Calculated properties

* SnSi3 (Fmm2): rSCAN conventional cell volume 395.5 Å³, number of formula units Z 4, volume per atom 24.72 Å³
* Ga2Al6N4Sb3As (Cm, no. 8): PBEsol conventional cell volume 579.2 Å³, number of atoms in the cell 32, volume per atom 18.10 Å³
* 2H-VSe2 (P63/mmc): HSE06+D3(BJ) conventional cell volume (Z = 2) 112.9 Å³
* ZrTi2Co (P4/mmm, no. 123): r2SCAN conventional cell volume (4 atoms) 66.36 Å³
* ScV2O6 (C2/m, no. 12): SevenNet-0 (machine-learned potential) conventional cell volume (18 atoms) 256.8 Å³
* Li2MoBr6 (R-3, no. 148): r²SCAN+rVV10 conventional cell volume (hexagonal axes, 27 atoms) 678.0 Å³, volume per atom 25.11 Å³
* Si2C2H (P3m1, no. 156): r²SCAN+rVV10 conventional cell volume (Z = 2) 101.7 Å³, volume per atom 10.17 Å³
* C14 ZrMn2 (P63/mmc): MACE-MPA-0 (machine-learned potential) conventional cell volume (12 atoms) 174.4 Å³
* Cs2PbMgI6 (Fm-3m, no. 225): r²SCAN+rVV10 conventional cell volume 1761 Å³, number of atoms in the cell 40
* Fe4Co2PtNi3 (Amm2, no. 38): PBEsol conventional cell volume 224.7 Å³, number of formula units Z 2
* La2RhC (Immm, no. 71): MACE-MPA-0 (machine-learned potential) conventional cell volume (Z = 2) 211.2 Å³
* Sr4IrAu (P4/mmm, no. 123): PBEsol conventional cell volume (6 atoms) 196.0 Å³
* BiSn3Te4 (R-3m, no. 166): r²SCAN+rVV10 conventional cell volume (hexagonal axes, 24 atoms) 763.7 Å³
* GaAl3PBi3 (Cm, no. 8): PET-OMat-S (machine-learned potential) conventional cell volume 478.0 Å³, number of atoms in the cell 16
* Ge3SiC4 (P-6m2): rev-vdW-DF2 conventional cell volume 121.7 Å³, number of formula units Z 1
* ScGaAl2As4 (I4/mmm, no. 139): PBEsol conventional cell volume 304.1 Å³, number of atoms in the cell 16, volume per atom 19.01 Å³